[r2SCAN+U] monoclinic K₄GeV₇O₂₀ in Pc: unit-cell volume = 928.0 Å³, number of formula units Z = 2
[PBEsol] orthorhombic VTaZrSc in Pmm2: volume of the unit cell (Z = 1) = 73.93 Å³, volume per atom = 18.48 Å³
[EAM (force field)] orthorhombic AgAl in Pmmn (remark: doubtful: it relaxed to a cell whose proportions differ from the given one's by over 8%): cell volume V (Z = 2) = 66.77 Å³
[r2SCAN+rVV10] C18H14CuN8O8S2 in P-1: unit cell volume = 516.1 Å³, number of atoms in the cell = 51
[r²SCAN] rhombohedral ZnIrRhBa in R3m: unit cell volume (hexagonal axes, Z = 3) = 280.2 Å³
[r²SCAN] orthorhombic Ni₅Co₆Lu₅ in Imm2: unit cell volume = 1380 Å³, number of formula units Z = 6
[rev-vdW-DF2] As2TeSe2 in R-3m: unit cell volume (hexagonal axes, Z = 3) = 371.6 Å³
[r2SCAN+rVV10] rhombohedral PbSb₂O₆ in R3: volume of the conventional unit cell (hexagonal axes, 27 atoms) = 389.4 Å³, volume per atom = 14.42 Å³
[PBEsol] BaAsSi in P-6m2: volume of the conventional unit cell = 79.61 Å³, number of atoms in the cell = 3
[PBEsol] monoclinic Al₂GaScN₄ in Cm: volume of the unit cell = 185.7 Å³, number of atoms in the cell = 16
[r²SCAN] C15 NpFe2 in Fd-3m: volume of the unit cell = 377.8 Å³, number of atoms in the cell = 24
[r2SCAN+U] tetragonal CuK₃O₃ in P4₂/mnm: unit cell volume (28 atoms) = 487.8 Å³, volume per atom = 17.42 Å³